{"compound": "triclinic C11H16Cu3N6OS3", "space_group": "P-1, #2", "method": "r2SCAN+rVV10", "layer height h from lowest to highest nucleus [Å]": 10.80, "stacking period per layer in the parent crystal [Å]": 8.88, "shortest interatomic distance between layers [Å]": 2.34}